Simulation summary

* amorphous Si19.1La7.7Ta6.7O66.5: a learned potential density 4.272 g/cm³, number density 66.241 atoms/nm³, mean coordination of the cations 4.995
* Au2SiSe3 (space group Cmc2_1, orthorhombic), in the unit cell of Au2SiS3: HSE06+D3 calculated band gap 1.74 eV
* NbRuGe (space group Pnma, orthorhombic): DFT (r2SCAN) electrons per atom (filled shells, Nb 4d) 4.2, band centre from the Fermi level (filled shells, Nb 4d) -2.59 eV, electrons per atom (filled shells, Ru 4d) 7.4, band centre from the Fermi level (filled shells, Ru 4d) -2.71 eV, electrons per atom (filled shells, Ge 4s) 1.2, band centre from the Fermi level (filled shells, Ge 4s) -9.86 eV
* Sr3ScRu2O9 (space group P2_1/c, monoclinic): DFT (r2SCAN) magnetic moment 0.00 μB per atom
* Mg3Al2N4 (space group C2/c, monoclinic), conduction electrons: HSE06 + spin-orbit coupling Seebeck coefficient at 900 K (doping 1e+18 per cm³) -479 μV/K, Seebeck coefficient at 900 K (doping 1e+19 per cm³) -284 μV/K, Seebeck coefficient at 900 K (doping 1e+20 per cm³) -116 μV/K
* La3InO6 (space group Cmc21): DFT (r2SCAN) lattice thermal conductivity in its best direction at 300 K by the Boltzmann equation in r2SCAN 3.87 W/(m K)
* Fr2PuBr6 (space group P-3m1, trigonal): r²SCAN+rVV10 distance to the next valence band of its spin 0.04 eV
* YInSc2Te2 (space group P4mm, tetragonal), ε_biax = -0.8% in the (001) plane: hybrid DFT (HSE06) volume 26.3 Å³ per atom
* CsCr(CO3)2 (space group R-3, rhombohedral), 300 K: r²SCAN+U frequency below which heat is carried in 100 nm grains (50%) 100 cm-1, frequency below which heat is carried in 100 nm grains (90%) 252 cm-1
* Fm-3m calcium selenide (100) on a P-3m1 Ba5Ta4O15(0001) substrate: r²SCAN+rVV10 with HSE06 band edges valence offset (film less substrate) 2.50 eV, conduction offset (film less substrate) 0.998 eV
* LuScCu2O4 (space group P-3m1, trigonal): DFT-PBEsol elastic constant C33 353.6 GPa, elastic constant C44 16.57 GPa, Poisson's ratio (Hill average) 0.367, longitudinal speed of sound in a polycrystal 5.535 km/s, transverse speed of sound in a polycrystal 2.539 km/s, elastic Debye temperature 358.5 K
* Cd4TeSe3 (space group Pmm2), (100) surface, ending in Cd2Se2 over Cd2TeSe, from the bulk band edges: r²SCAN+rVV10 surface ionization energy 5.67 eV
* Pd5ZnS (space group P4/mmm, tetragonal): DFT (r2SCAN) plasma energy 2.9 eV, root mean square Fermi speed 0.38 ×10⁶ m/s, coupling weighted logarithmic mean phonon energy 12 meV, coupling weighted root mean square phonon energy 17 meV, lambda times mean square phonon energy 94 meV², phonon energy below which half of lambda lies 12 meV
* Ca3InO (space group Pm-3m, cubic): hybrid DFT (HSE06) lowest optical phonon at the zone centre (negative if imaginary) 111.0 cm⁻¹
* Ga4SnSb2Se (space group I-42m, tetragonal), C at the Sb position, optimal growth conditions for forming the defect: r²SCAN+rVV10 with HSE06 band edges formation energy with Fermi level at valence band top (charge 0) 1.99 eV, formation energy with Fermi level at valence band top (charge -1) 2.01 eV
* CsRb2AsF6 (space group P2_1/c, monoclinic): DFT (r2SCAN) energy above hull 89 meV/atom, cohesive energy 3.67 eV/atom, density 3.92 g/cm³